compound & space group & case & theory & remark & result \\
\hline
In4As3P & Pmm2 & - & r²SCAN+SOC & The undoped crystal's own electrons and holes change the coefficient by 10 μV/K or more up to 10¹⁸ per cm³ at 600 K and up to 10¹⁹ at 900 K, and the second set's often at heavier doping and lower temperature too. Those values, of which some even have their sign reversed, hang on the gap, and on giving electrons and holes the same relaxation time. r2SCAN usually makes a gap too narrow. HSE06 gives these bands a gap of 0.59 eV & undoped conductivity over relaxation time (a, 600 K) 0.19 ×10¹⁸ per Ω m s; undoped conductivity over relaxation time (a, 900 K) 0.73 ×10¹⁸ per Ω m s \\
YMg2Au4Al & R-3m & - & r²SCAN & - & shear modulus 35.4 GPa; Young's modulus 94.4 GPa; Poisson ratio 0.33; density 10.5 g/cm³; hydrostatic bulk modulus 91.6 GPa; universal anisotropy index 1.0 \\
PbB2SnO6 & R-3 & +3% uniaxial strain along [0001] & optPBE-vdW & - & energy relative to the unstrained cell 2.234 meV/atom; uniaxial stress, positive in tension 2.140 GPa \\
Sc₄Pt₄Bi₃Sb & P-43m & - & GGA-PBEsol & - & volume 22 Å³ per atom \\
ordered Mg₀.₅Cd₀.₅GeP₂ & I-4 & - & r²SCAN+SOC & - & valence spin splitting 0.00 meV; conduction spin splitting 8 meV \\
Cu₄HfTe₄ & I-42m & - & r²SCAN+rVV10 & - & bulk over shear modulus 2.03; longitudinal sound speed 3.71 km/s; transverse sound speed 2.02 km/s; mean sound speed 2.26 km/s; Debye temperature 232 K; minimum lattice thermal conductivity 0.52 W/(m K) \\
LaAuGe & P-6m2 & - & r²SCAN & - & states at the Fermi level 0.61 per eV per atom \\
TaCoAu & Cmcm & - & r²SCAN & With all its spins parallel, the crystal lies 28 meV per spin above this order in r2SCAN, which is far more than in the model. So its spins don't follow the model, and none of these values can be relied on & Curie Weiss temperature 273 K \\
ZnO & P6₃mc & diffusion of zinc-site silicon via zinc vacancies, wurtzite, q = 0 & HSE & - & migration barrier (within the (0 0 1) plane) 2.63 eV \\
TiAgSn & P6₃/mmc & - & r²SCAN & - & absorption of a small sphere in water (400 to 700 nm) 12 μm²/μm³; absorption of a small sphere in water (700 to 1350 nm) 4.9 μm²/μm³ \\
CaAu₂Zn₂Ga₂ & R-3m & - & r²SCAN & - & reflectance (450 nm) 54 %; reflectance (550 nm) 57 %; reflectance (633 nm) 64 %; reflectance (650 nm) 66 % \\
Fe₂Si & P-3m1 & uniaxial strain ε = +1.6% along [0001] & GGA-PBEsol & - & volume 10 Å³ per atom \\
Ba₂CuGa₂ & C2/m & - & r²SCAN & - & permittivity at 633 nm (ε1) 1.1; permittivity at 633 nm (ε2) 13 \\
fluorite CaF₂ & - & O_F-La_Ca pair & HSE & the host may rearrange around La_Ca–O_F(+2) & net spin moment (charge +2) 0 μB \\
(118)-oriented Ni₉Pt surface & I4/mmm & - & r²SCAN & - & surface energy 1.6 J/m² \\
TlAlCl₄ & Pnma & - & r²SCAN shifted to the HSE06 gap+SOC & - & refractive index at long wavelengths 1.78; electronic permittivity 3.18; refractive index at 589 nm 1.82; birefringence at long wavelengths 0.038; birefringence at 589 nm 0.042; Abbe number 33 \\